TiCu2Al in P63/mmc; r²SCAN-L; DOS near EF (about ±0.2 eV) 0.438 states/eV per atom